Calculated properties

## Ga2InB2Sb5 (space group Cm, no. 8), Sb_B^0 center (site 2 of 2), periodic cell with 30 atoms
hybrid DFT (HSE06) results
density of states within about 0.4 eV of the Fermi energy: 0.123 states/eV per atom